Simulation summary

Within HSEsol, K7Ca8Bi8CrCl48 (space group P1) (remark: the magnetic order is undecided) is found to have a total magnetic moment per formula unit of 5.00 μB.

Ba2YTi3O8 (space group P4/mmm) was studied in r2SCAN meta-GGA (remark: the magnetic order is undecided), where its magnetic moment equals 0.17 μB per formula unit.

Within r2SCAN+D3, F2H3NP2 (space group Cc, no. 9) is found to have a total spin moment of 0.00 μB/formula unit.

Within r2SCAN+rVV10, AgBa8Pd3 (space group R-3m, no. 166) is found to have a magnetic moment of 0.77 μB/formula unit.

Within HSE06 hybrid DFT, CoC4N2H4Cl2 (space group Cmmm, no. 65) (remark: other calculations of this phase find no net moment) is found to have a total magnetic moment per formula unit of 3.00 μB.

AuLaSb (space group P6_3/mmc, no. 194) was studied in r2SCAN meta-GGA, where its total magnetic moment equals 0.00 μB per formula unit.

Within r2SCAN meta-GGA, Ge6Os7Sc4 (space group Im-3m, no. 229) is found to have a total magnetic moment per formula unit of 1.20 Bohr magnetons.

Ba3CrO9Ta2 (space group P-3m1, no. 164) was studied in HSE06 hybrid DFT (remark: another spin order may be lower), where its total magnetic moment per formula unit equals 2.00 μB.